First-principles data

monoclinic Ba2Ru2As2N (C2/m, no. 12) was studied in r²SCAN, where its volume-specific absorption cross-section σ_abs/V of a small sphere in H₂O (400–700 nm) equals 16 μm²/μm³ and its volume-specific absorption cross-section σ_abs/V of a small sphere in H₂O (700–1350 nm) equals 6.9 μm²/μm³. Within r²SCAN, tetragonal Hf2VAl (P4/mmm, no. 123) (at the lattice parameters of Hf2VIn) is found to have a total magnetic moment per atom of 0.5 μB/atom.